DFT results

Crystal  Space group  Case  Theory  Lowest zone-center optical phonon frequency (negative if imaginary) [1/cm]
gamma'-MoC  #194  at p = 4 GPa  r²SCAN  149.8
Mg$_2$SnK$_2$Te$_4$  #12  at the lattice parameters of Tl$_2$SnMg$_2$Te$_4$  r²SCAN  31.38